Computed values

When Ca2BeSi2O7 (P-421m) is calculated with DFT (r2SCAN), the κL along a at room temperature (BTE, r2SCAN) is 3.90 W m-1 K-1, the κ_lat,b (300 K, BTE, r2SCAN) is 3.90 W m-1 K-1, the c-axis lattice thermal conductivity at room temperature from the Boltzmann transport equation with r2SCAN is 2.74 W m-1 K-1, the mean free path above which phonons carry half of the heat at room temperature (Boltzmann transport, r²SCAN) is 16.6 nm, the directionally averaged lattice thermal conductivity κl at room temperature for a monoisotopic composition (Peierls–Boltzmann equation, r2SCAN) is 3.54 W m-1 K-1 and the four-phonon contribution to the total scattering rate of heat-carrying phonons at room temperature (BTE, r2SCAN) is 19.4 %.
We ran DFT (r2SCAN) on Ga4GeSb2Te (I-42m) and found that its κL along a at room temperature (BTE, r2SCAN) is 13.31 W m-1 K-1, its κ_lat,b (300 K, BTE, r2SCAN) is 13.31 W m-1 K-1, its c-axis lattice thermal conductivity at room temperature from the Boltzmann transport equation with r2SCAN is 12.35 W m-1 K-1, its mean free path above which phonons carry half of the heat at room temperature (Boltzmann transport, r²SCAN) is 126.3 nm, its directionally averaged lattice thermal conductivity κl at room temperature for a monoisotopic composition (Peierls–Boltzmann equation, r2SCAN) is 13.29 W m-1 K-1 and its four-phonon contribution to the total scattering rate of heat-carrying phonons at room temperature (BTE, r2SCAN) is 10.6 %.
We ran DFT (r2SCAN) on InVO4-III and found that its κL along a at room temperature (BTE, r2SCAN) is 14.95 W m-1 K-1, its κ_lat,b (300 K, BTE, r2SCAN) is 9.26 W m-1 K-1, its c-axis lattice thermal conductivity at room temperature from the Boltzmann transport equation with r2SCAN is 11.46 W m-1 K-1, its mean free path above which phonons carry half of the heat at room temperature (Boltzmann transport, r²SCAN) is 79.4 nm, its directionally averaged lattice thermal conductivity κl at room temperature for a monoisotopic composition (Peierls–Boltzmann equation, r2SCAN) is 11.91 W m-1 K-1 and its four-phonon contribution to the total scattering rate of heat-carrying phonons at room temperature (BTE, r2SCAN) is 6.4 %.
We ran DFT (r2SCAN) on Er2AlS (Cmcm) (remark: without scattering by electrons; metallic, and in good metals electrons carry most of the heat; the lattice part leaves out scattering by electrons, so may be too high) and found that its κL along a at room temperature (BTE, r2SCAN) is 8.75 W m-1 K-1, its κ_lat,b (300 K, BTE, r2SCAN) is 5.85 W m-1 K-1, its c-axis lattice thermal conductivity at room temperature from the Boltzmann transport equation with r2SCAN is 10.15 W m-1 K-1, its directionally averaged lattice thermal conductivity κl at room temperature for a monoisotopic composition (Peierls–Boltzmann equation, r2SCAN) is 8.37 W m-1 K-1 and its largest eigenvalue of κ_lat (r2SCAN, phonon BTE, T = 300 K) is 10.15 W m-1 K-1.